First-principles data

Compound  Space group  Theory  ρ_calc [g/cm3]  Energy above the convex hull of competing phases [meV/atom]  Total DOS at the Fermi energy [per eV per atom]
Sc2BiSe  R-3m  vdW-DF-cx  6.86  39  0.53